Computed values

NbTi$_{2}$VSi$_{4}$ [Pmmm]; DFT-PBE; unit-cell volume: 116.6 Å³; number of formula units Z: 1
Na$_{7}$Co$_{2}$O$_{6}$ [C2/c]; DFT (LDA); volume of the conventional unit cell: 793.8 Å³; number of formula units Z: 4; volume per atom: 13.23 Å³
PbMg$_{5}$S$_{3}$Se$_{3}$ [Cm]; DFT-PBEsol; volume of the unit cell: 620.4 Å³; number of formula units Z: 2
Hf6PtAl2 [P-62m]; LAK; conventional cell volume (9 atoms): 186.0 Å³; volume per atom: 20.67 Å³
SnZnTe2 [P3m1]; rVV10; volume of the conventional unit cell: 276.2 Å³; number of atoms in the cell: 8; volume per atom: 34.52 Å³
CBTS [I222]; DFT-r2SCAN; cell volume (Z = 2): 390.1 Å³; volume per atom: 24.38 Å³
Ru$_{4}$InSn$_{6}$ [I$\bar{4}$2m]; DFT-r2SCAN; volume of the unit cell (22 atoms): 459.1 Å³
RbCu$_{2}$Br$_{3}$ [Cmcm]; r2SCAN+rVV10; volume of the unit cell: 650.6 Å³; number of atoms in the cell: 24
β-Ga2O3 [C2/m]; CHGNet 0.3.0 (machine-learned potential); cell volume: 219.1 Å³; number of formula units Z: 4
Y$_{3}$Mg$_{3}$Pt$_{2}$Au [P$\bar{6}$2m]; DFT-r2SCAN; unit-cell volume (9 atoms): 194.6 Å³; volume per atom: 21.62 Å³
RbHfO$_{2}$F [Pmma]; r2SCAN+rVV10; cell volume V: 145.8 Å³; number of atoms in the cell: 10
Hf$_{3}$GaB$_{3}$Sb$_{2}$ [P321]; DFT-PBEsol; unit cell volume: 285.1 Å³; number of formula units Z: 2
cesium silver antimony bromide double perovskite [Fm$\bar{3}$m]; SevenNet-l3i5 (machine-learned potential); cell volume V (40 atoms): 1467 Å³
Na$_{2}$WTcO$_{6}$ [P2$_{1}$/m]; r2SCAN+rVV10; unit cell volume: 222.2 Å³; number of formula units Z: 2; volume per atom: 11.11 Å³
La$_{2}$NiAgZn [P2$_{1}$/m]; DFT-PBEsol; unit cell volume (10 atoms): 224.7 Å³
Ag$_{2}$Li$_{2}$TiS$_{4}$ [I$\bar{4}$2m]; DFT-r2SCAN; conventional cell volume: 378.6 Å³; number of formula units Z: 2
epsilon1-copper germanide; DFT-PBEsol; cell volume: 97.99 Å³; number of formula units Z: 2; volume per atom: 12.25 Å³
MnNiCo6B4 [Amm2]; MACE-MPA-0 (machine-learned potential); cell volume: 207.8 Å³; number of atoms in the cell: 24; volume per atom: 8.657 Å³
SrMgPd$_{2}$Ga$_{4}$ [R$\bar{3}$m]; DFT-r2SCAN; unit cell volume (hexagonal axes): 473.5 Å³; number of formula units Z: 3
HgCdO2 [C2/m]; r2SCAN+rVV10; unit cell volume: 120.3 Å³; number of formula units Z: 2
Pt$_{3}$Al$_{5}$ [Cmmm]; SevenNet-l3i5 (machine-learned potential); unit cell volume: 236.2 Å³; number of formula units Z: 2
KAgF$_{2}$ [I4$_{1}$/amd]; DFT-r2SCAN; unit cell volume: 268.2 Å³; number of formula units Z: 4
LaBiGa2O6 [R32]; MACE-MPA-0 (machine-learned potential); conventional cell volume (hexagonal axes): 365.2 Å³; number of formula units Z: 3
Rb$_{2}$Hf$_{2}$O$_{5}$ [C2/m]; DFT-r2SCAN; cell volume: 343.1 Å³; number of formula units Z: 2
B2 MgAg [Pm-3m]; DFT-PBE; cell volume: 37.03 Å³; number of atoms in the cell: 2; volume per atom: 18.52 Å³
IrNiRuSi$_{6}$ [Imm2]; DFT-PBEsol; unit-cell volume: 257.9 Å³; number of atoms in the cell: 18
potassium pentafluoroaluminate [P4/mmm]; PBE+D3(BJ); volume of the conventional unit cell: 132.7 Å³; number of atoms in the cell: 8
NaPbCl$_{3}$ [R$\bar{3}$]; r2SCAN+rVV10; cell volume (hexagonal axes): 846.3 Å³; number of formula units Z: 6; volume per atom: 28.21 Å³
Mg$_{2}$MnAsO$_{6}$ [P1]; r2SCAN+U; unit cell volume: 98.10 Å³; number of atoms in the cell: 10
carbon dioxide [Cmce]; PBE0; volume of the unit cell: 216.7 Å³; number of atoms in the cell: 12
Si3B4O12 [P1]; r2SCAN+rVV10; conventional cell volume: 231.6 Å³; number of atoms in the cell: 19
ScAl$_{2}$B$_{6}$ [P6/mmm]; TM; unit-cell volume: 79.31 Å³; number of formula units Z: 1